DFT results

Calculations on tetragonal ordered InSb0.5As0.5 [No. 115] with r²SCAN+rVV10 yield a net magnetic moment μ of 0.0 μ_B/atom.
With r²SCAN+rVV10, we obtain for 2H-WSeS [P63mc] a net magnetic moment μ of 0.0 μ_B/atom.